According to DFT (r2SCAN), Nb2MnFeSi2 [Pmc21] has a unit cell volume (12 atoms) of 168.7 Å³ and a volume per atom of 14.06 Å³.
At the DFT (r2SCAN) level, TiNb2Ge2 [P4/mbm] shows a unit-cell volume of 164.0 Å³, a number of formula units Z of 2 and a volume per atom of 16.40 Å³.
According to r2SCAN+rVV10, C3H16F7N [P63] has a cell volume V of 457.4 Å³ and a number of atoms in the cell of 54.
At the SevenNet-l3i5 (machine-learned potential) level, C38-type manganese aluminum germanide shows a cell volume V (6 atoms) of 89.63 Å³.
According to DFT (LDA), WZn7 [Fm-3m] has a volume of the conventional unit cell (32 atoms) of 433.0 Å³ and a volume per atom of 13.53 Å³.
According to r2SCAN+rVV10, tantalum dioxide chloride [Imm2] has a volume of the unit cell (16 atoms) of 269.3 Å³.
At the GFN1-xTB (tight binding) level, WMoSe4 [P-3m1] shows a volume of the unit cell (12 atoms) of 231.9 Å³ and a volume per atom of 19.32 Å³.
According to DFT-PBEsol, Ru2Rh2Co [Immm] has a unit cell volume (10 atoms) of 128.1 Å³.
According to DFT (r2SCAN), Na2Cu2S3 [C2/m] has a cell volume of 502.9 Å³ and a number of atoms in the cell of 28.
At the HSE12s level, Fe7Cu [Fm-3m] shows a unit cell volume (Z = 4) of 423.3 Å³ and a volume per atom of 13.23 Å³.
According to MS2, θ-CuAl2 [I4/mcm] has a conventional cell volume of 173.4 Å³ and a number of formula units Z of 4.
According to DFT-PBEsol, MnAuCoNi5 [Pmmm] has a unit cell volume of 91.61 Å³, a number of formula units Z of 1 and a volume per atom of 11.45 Å³.
At the DFT-PBE level, Sn2GeSe3 [P-3m1] shows a volume of the unit cell (6 atoms) of 157.6 Å³ and a volume per atom of 26.26 Å³.
At the DFT (r2SCAN) level, U2Co2In [P4/mbm] shows a volume of the conventional unit cell of 177.3 Å³, a number of formula units Z of 2 and a volume per atom of 17.73 Å³.
According to r2SCAN+U, LiUOsO6 [P-31c] has a unit cell volume (Z = 2) of 207.0 Å³ and a volume per atom of 11.50 Å³.
According to SG4, BaSrRhGe [R3m] has a cell volume (hexagonal axes) of 408.1 Å³ and a number of atoms in the cell of 12.
According to PET-OMat-S (machine-learned potential), layered perovskite Sr2MoO4 has a unit cell volume (14 atoms) of 209.0 Å³ and a volume per atom of 14.93 Å³.
According to PET-OMat-S (machine-learned potential), Ti2PdCu2Zn2 [R-3m] has a unit cell volume (hexagonal axes) of 299.7 Å³ and a number of formula units Z of 3.
At the DFT (r2SCAN) level, Mo2Al3B10 [R-3m] shows a unit cell volume (hexagonal axes) of 391.5 Å³, a number of formula units Z of 3 and a volume per atom of 8.700 Å³.
According to DFT (r2SCAN), NiSnBi [R-3m] has a conventional cell volume (hexagonal axes, Z = 6) of 419.6 Å³.
According to HSE06+D3, Sr2SCl2 [P-3m1] has a volume of the unit cell of 148.4 Å³ and a number of formula units Z of 1.
At the DFT (r2SCAN) level, KIn5S7 [P21/m] shows a conventional cell volume (26 atoms) of 613.9 Å³ and a volume per atom of 23.61 Å³.
At the DFT (r2SCAN) level, Hf2Ni2Hg [Cmmm] shows a cell volume (Z = 2) of 168.5 Å³.
According to GFN1-xTB (tight binding), B7AlN8 [P3m1] has a unit-cell volume (Z = 1) of 104.6 Å³ and a volume per atom of 6.537 Å³.
According to DFT (r2SCAN), AcAuSb [P63/mmc] has a cell volume (Z = 4) of 352.1 Å³.
At the DFT-PBEsol level, CdTe [C2] shows a unit cell volume of 363.7 Å³, a number of atoms in the cell of 12 and a volume per atom of 30.31 Å³.
According to r2SCAN+rVV10, InIrTe [P3m1] has a volume of the conventional unit cell of 69.30 Å³ and a number of atoms in the cell of 3.
At the DFT (r2SCAN) level, Fe2Co3Al [Cmmm] shows a unit cell volume (12 atoms) of 137.2 Å³ and a volume per atom of 11.43 Å³.
At the r2SCAN+rVV10 level, Ag2HgSiTe3Se [Cm] shows a unit-cell volume (Z = 2) of 468.6 Å³.
At the GFN1-xTB (tight binding) level, Si7C6Ge [R3m] shows a volume of the conventional unit cell (hexagonal axes) of 551.4 Å³ and a number of formula units Z of 3.
At the DFT-PBE level, HfSnSe4 [Cmmm] shows a conventional cell volume of 335.3 Å³ and a number of atoms in the cell of 12.
At the DFT (LDA) level, half-Heusler YNiSb shows a cell volume V of 239.5 Å³ and a number of formula units Z of 4.